compound; symmetry; system; method; remark; result
monoclinic Cs2NpPuSe4; P2/m, No. 10; -; r²SCAN+rVV10; -; "valence-band effective DOS at 300 K 2.8e+19 cm⁻³; E(VB) − E(VB−1) in the spin channel of the valence-band maximum 0.29 eV; energy distance to the opposite-spin VBM 1.73 eV"
hexagonal K6MnS4; P63mc, No. 186; -; r²SCAN+rVV10; -; "mean atoms-in-molecules (AIM) charge on K 0.78 e; mean atoms-in-molecules (AIM) charge on Mn 1.13 e; mean atoms-in-molecules (AIM) charge on S -1.46 e"
cubic B12Sc; -; B 1s XPS peak, reference: ZrB2, in space group 191; r2SCAN; -; "core-electron binding energy (CEBE) measured from the Fermi level 187.01 eV; binding energy shift ΔE_B -0.89 eV; initial-state component of the XPS chemical shift -1.01 eV; core-hole screening contribution to the binding energy shift 0.11 eV"
monoclinic BaGeNiSi; Pm, No. 6; -; HSEsol; -; calculated energy band gap 0.00 eV
tetragonal Au4BaLa; I-4m2, No. 119; -; r2SCAN; -; "plasma frequency 3.41 eV; v_F,rms 4.60 ×10⁵ m/s; ρλ 21.3 ×10⁻¹⁶ Ω m²; lowest Drude plasma frequency 3.21 eV; maximum plasma frequency 3.78 eV; ρλ product along the best axis 18.1 ×10⁻¹⁶ Ω m²"
Pd21Ge8; I41/a; (100) surface, ending in PdGe over 2 Pd and, on the other side, ending in Ge over Pd; r2SCAN; -; "average surface energy of the two slab faces 1.44 J m-2; half the trace of the mean surface stress tensor (tensile positive) 1.4 N/m"
tetragonal FeGe2O8Pa; I-4m2, No. 119; -; r²SCAN+U shifted to the HSE06 gap; -; "index of refraction at 589 nm for light polarized perpendicular to the c-axis 2.13; refractive index for 589 nm light polarised parallel to the c-axis 2.16"
monoclinic AgCl5HgTl; C2/c, No. 15; -; r²SCAN+rVV10; -; absolute value of the spin moment μ_S at the Ag site (SOC included) 0.21 μ_B
tetragonal TaTi2Zn; P4/mmm, No. 123; -; r2SCAN; -; "reflectivity (450 nm) 52 %; reflectivity (550 nm) 56 %; reflectivity (633 nm) 53 %; reflectivity (650 nm) 54 %"
orthorhombic O7Sc3V; C2221, No. 20; valence-band holes; HSE06 + spin-orbit coupling; -; "Seebeck coefficient at 900 K and a carrier concentration of 1e+18 cm⁻³ 775 μV/K; Seebeck coefficient at 900 K and a carrier concentration of 1e+19 cm⁻³ 576 μV/K; Seebeck coefficient at 900 K and a carrier concentration of 1e+20 cm⁻³ 380 μV/K; Seebeck coefficient at 900 K and a carrier concentration of 1e+21 cm⁻³ 199 μV/K"
hexagonal zinc oxide (0001)A/trigonal zirconium disulfide (0001) interface; -; -; r²SCAN+rVV10; -; "work of separation 1.18 J m-2; minimum atom–atom distance between film and substrate 2.08 Å; interface dipole potential step ΔV -1.43 eV"
hexagonal Ba2IrO6; P63mc, No. 186; -; r2SCAN; -; "arithmetic mean of the phonon frequencies 298 1/cm; Debye temperature Θ_D based on the mean phonon frequency ⟨ω⟩ 571 K; maximum phonon gap width Δω_max 60 1/cm; ZPVE 55.4 meV/atom; c_v at 298 K 0.323 kJ/(kg K)"
tetragonal Al3Fe4Mo; P4/mmm, No. 123; -; r2SCAN; -; "electric field gradient (EFG) V_zz at molybdenum nuclei -3.54 ×10²¹ V/m²; EFG asymmetry (Mo) 0.04; magnitude of the Mo quadrupole coupling constant 1.88 MHz; Mo NQR frequency ν_NQR (highest line) 0.564 MHz; electric field gradient (EFG) V_zz at iron nuclei -2.08 ×10²¹ V/m²; EFG asymmetry (Fe) 0.81"
Ge–As–Se glass (34 at.% Ge, 21 at.% As and 45 at.% Se); -; -; r²SCAN+rVV10; a learned potential made the glass; material density 4.54 g/cm³
monoclinic Ni3Ti2; C2/m, No. 12; -; r2SCAN; -; ΔH_f -0.35 eV atom⁻¹
AlCrMgO4 spinel; Imma, No. 74; at 300 K; r²SCAN+U; -; "grain-interior phonon thermal conductivity parallel to a at 100 nm grain size 18 W/(m·K); lattice thermal conductivity κ_L of an individual 100 nm crystallite along the b axis 19 W/(m·K); lattice contribution to the thermal conductivity along c within one grain of size 100 nm 18 W/(m·K)"
tetragonal B2Ta2Ti; P4/mbm, No. 127; -; r2SCAN; -; ΔH_f -0.73 eV atom⁻¹
orthorhombic BiNi2Te; Pbcm, No. 57; -; r2SCAN; -; "abs. cross section per particle volume (small sphere in water, 400–700 nm) 19 μm²/μm³; abs. cross section per particle volume (small sphere in water, 700–1350 nm) 3.8 μm²/μm³"
hexagonal B2Os; P63/mmc, No. 194; -; r2SCAN; -; "CIELAB lightness L* 74; CIELAB a* (+ red, − green) -2; b* -3; C* 4"
rhombohedral Cl6CuLi3; R3, No. 146; -; BEEF-vdW; -; net spin moment 0.20 μ_B/atom
hexagonal As2Ca3P; P-62m, No. 189; valence-band holes; HSE06 + spin-orbit coupling; -; "maximum PF/τ at 300 K with a Seebeck coefficient of at least 100 μV/K in magnitude 3.0 ×10¹⁰ W/(m K² s); maximum PF/τ at 600 K with a Seebeck coefficient of at least 100 μV/K in magnitude 13 ×10¹⁰ W/(m K² s)"
rhombohedral Bi2CaSe4; R-3m, No. 166; -; HSE06 + spin-orbit coupling; -; "Seebeck coefficient S of the undoped material at 300 K -383 μV/K; Seebeck coefficient S of the undoped material at 600 K -234 μV/K; Seebeck coefficient S of the undoped material at 900 K -176 μV/K"
h-BN; P63/mmc, No. 194; Cd substitutional on B; r²SCAN+rVV10 with HSE06 band edges; further charges may be stable; "(0/1-) thermodynamic transition level above the valence band edge 3.03 eV; (0/1-) thermodynamic transition level below the conduction band edge 2.49 eV"
tetragonal Ge4Ir3La2Sc; P-4m2, No. 115; -; r2SCAN; -; D(E_F) with spin-orbit interaction 0.58 per eV per atom